Computed values

rev-vdW-DF2 predicts that W<sub>2</sub>MoGe<sub>2</sub>Si<sub>4</sub> in I4mm has a DOS near E<sub>F</sub> (about ±0.2 eV) of 0.128 states/eV per atom.

r2SCAN predicts that the Pt<sub>2</sub>PdCu<sub>3</sub> (110) surface in P4/mmm (7.7 Å film) (remark: doubtful) has a DOS near E<sub>F</sub> (about ±0.2 eV) of 0.922 states/eV per atom.